Calculated properties

## SrGe₂ [Pnma, no. 62]
r2SCAN results
low-frequency dielectric constant: 20.6

## Li₂ZnBr₂I₂ [P1, no. 1]
r2SCAN results
low-frequency dielectric constant: 5.3

## CrVF₅ [C2/c, no. 15]
r2SCAN+U and HSE06 results
low-frequency dielectric constant: 6.6

## YCuS2 [P-421m]
r2SCAN+D3(BJ) results
low-frequency dielectric constant: 16.3

## Al₄SiC₄ [P6₃mc, no. 186], under uniaxial strain of +2.25% in the [112̄0] direction, other dimensions fixed
PBEsol results
low-frequency dielectric constant: 16.4

## Cu₂SiSe₃ [Cmc2₁, no. 36]
PBEsol results
remark: doubtful
low-frequency dielectric constant: 13.6

## LaPtSbO₆ [P312, no. 149], ε_biax = +1.6% in the (0001) plane
PBEsol results
low-frequency dielectric constant: 14.3

## InGa₇As₈ [F4̄3m, no. 216]
r2SCAN results
low-frequency dielectric constant: 14.1

## MgSb2O6 [P-31m]
r2SCAN+D3(BJ)-ATM results
low-frequency dielectric constant: 9.5

## Pb₃Fe₂F₁₂ [P1̄, no. 2]
r2SCAN+U and HSE06 results
low-frequency dielectric constant: 22.0

## Ca4Si2SeS7 [Pm]
PBEsol results
low-frequency dielectric constant: 12.1

## LiAsF6 [R-3]
r2SCAN results
low-frequency dielectric constant: 5.1

## H-LaBO₃
r2SCAN results
low-frequency dielectric constant: 14.0
measured: LaBO3 (Pnma): static permittivity = 12.5 (ceramic, at microwave frequency)

## hexagonal GdInO₃
PBEsol results
low-frequency dielectric constant: 14.2

## RbPtO₆Br [P312, no. 149]
PBEsol results
remark: doubtful
low-frequency dielectric constant: 9.6

## Rb2UO4 [Cmmm]
r2SCAN results
low-frequency dielectric constant: 7.1

## ZrGe₅N₈ [R3̄m, no. 166]
PBEsol results
remark: doubtful
low-frequency dielectric constant: 35.6

## Be₅Te₃Se₂ [I4̄m2, no. 119]
r2SCAN results
low-frequency dielectric constant: 8.1

## LiSO₃F [C2/m, no. 12]
r2SCAN and r2SCAN+rVV10 results
low-frequency dielectric constant: 4.0

## Mg2Cd2ZnSe5 [Imm2]
r2SCAN results
low-frequency dielectric constant: 8.5

## Zn4SSe2Te [I-42m]
PBEsol results
remark: doubtful
low-frequency dielectric constant: 10.5

## MnZrO4 [P2/c]
r2SCAN+U and HSE06 results
low-frequency dielectric constant: 22.0

## LaSiN₂F [C222₁, no. 20]
r2SCANh results
low-frequency dielectric constant: 16.9

## YScGe₂O₇ [C2, no. 5]
r2SCAN results
low-frequency dielectric constant: 11.1

## Li2ZnBr4 [P-42m]
PBEsol+U+D3(BJ)-ATM results
low-frequency dielectric constant: 5.1

## monoclinic Li₂Co(SO₄)₂
r2SCAN+U and HSE06 results
low-frequency dielectric constant: 5.8

## Tl₂SnO₃ [Pnma, no. 62]
r2SCANh results
low-frequency dielectric constant: 19.4

## Mg2(PO4)Cl [Pna21]
r2SCAN results
low-frequency dielectric constant: 6.9

## PrGaO3 [Pnma]
r2SCANh results
low-frequency dielectric constant: 20.6
measured: static permittivity = 24